Formula	Symmetry	Method	Result
Pd2 Sr1 Zr1	#123	DFT (r2SCAN)	magnitude of the Zr quadrupole coupling constant 26.1 MHz; highest Zr NQR frequency 7.83 MHz; EFG Vzz (Pd) -6.64 ×10²¹ V/m²; electric field gradient asymmetry η at the palladium nucleus 0.00; magnitude of the Pd quadrupole coupling constant 106 MHz; highest Pd NQR frequency 31.8 MHz
AuSn3Sb2	Immm	r2SCAN+rVV10	plasma energy 7.61 eV; r.m.s. Fermi speed 11.0 ×10⁵ m/s; figure of merit ρ0λ 9.91 ×10⁻¹⁶ Ω m²; lowest free-carrier plasma energy 7.30 eV; maximum plasma frequency 8.14 eV; ρ × λ (best axis) 8.64 ×10⁻¹⁶ Ω m²
Lu2 Mo3 Si4	#62	DFT (r2SCAN)	atomic volume 16 Å³/atom
Cu1 Pd1 Rh1 Ti1	#47	DFT (r2SCAN)	EFG Vzz (Ti) 0.75 ×10²¹ V/m²; electric field gradient asymmetry η at the titanium nucleus 0.90; magnitude of the Ti quadrupole coupling constant 4.50 MHz; highest Ti NQR frequency 0.880 MHz; EFG Vzz (Rh) -10.3 ×10²¹ V/m²; electric field gradient asymmetry η at the rhodium nucleus 0.23